DFT results

Within r²SCAN+SOC, ZrIrSi (space group Pnma) is found to have a unit-cell volume of 192.3 Å³, a number of atoms in the cell of 12 and a volume per atom of 16.02 Å³. Within r²SCAN, KEu2Ta3O10 (space group P4/mmm) is found to have a unit-cell volume (16 atoms) of 232.8 Å³ and a volume per atom of 14.55 Å³. Cu5Au4Ga (space group P-1) was studied in r²SCAN, where its unit-cell volume equals 143.2 Å³ and its number of formula units Z equals 1. Within WC, LiGaC (space group F-43m) is found to have a unit-cell volume (12 atoms) of 124.3 Å³. Within GGA-PBEsol, In3GaAlSb5 (space group R3m) is found to have a unit-cell volume (hexagonal axes, 30 atoms) of 968.6 Å³. Within PET-OMat-S (machine-learned potential), Cu3In (space group P6_3/mmc) is found to have a unit-cell volume of 113.9 Å³ and a number of atoms in the cell of 8. Within GGA-PBEsol, ytterbium dodecaboride (space group Fm-3m) is found to have a unit-cell volume (Z = 4) of 410.5 Å³ and a volume per atom of 7.894 Å³. Within MACE-MPA-0 (machine-learned potential), LuB3O6 (space group C2) is found to have a unit-cell volume (Z = 2) of 251.2 Å³ and a volume per atom of 12.56 Å³. neodymium(III) oxide (space group R-3c) was studied in HSE, where its unit-cell volume (hexagonal axes) equals 498.9 Å³, its number of atoms in the cell equals 30 and its volume per atom equals 16.63 Å³. Within r²SCAN, WPdSi (space group Cm) is found to have a unit-cell volume (Z = 8) of 346.8 Å³. Sr3Li2Fe2O5Se2 (space group I4/mmm) was studied in r²SCAN, where its unit-cell volume (28 atoms) equals 432.9 Å³. CoPdAgIn (space group Pmmm) was studied in HSE, where its unit-cell volume (Z = 1) equals 66.03 Å³. InAlP2 (space group P-4m2) was studied in GGA-PBEsol, where its unit-cell volume equals 91.00 Å³ and its number of atoms in the cell equals 4. barium diselenite (space group C2/c) was studied in r²SCAN+D3(BJ), where its unit-cell volume (32 atoms) equals 524.5 Å³ and its volume per atom equals 16.39 Å³. Ni3Ga2Te2 (space group R-3m) was studied in r²SCAN, where its unit-cell volume (hexagonal axes) equals 370.4 Å³, its number of atoms in the cell equals 21 and its volume per atom equals 17.64 Å³. Cu2AlGaCl8 (space group C2) was studied in r²SCAN+D4+SOC (remark: doubtful: it relaxed to a cell whose proportions differ from the given one's by over 8%), where its unit-cell volume equals 572.8 Å³, its number of atoms in the cell equals 24 and its volume per atom equals 23.87 Å³.